## beta-TiAl2O5, at T = 600 K
r2SCAN results
lattice thermal conductivity (a): 5.9 W/(m K)
lattice thermal conductivity (b): 6.6 W/(m K)
lattice thermal conductivity (c): 6.5 W/(m K)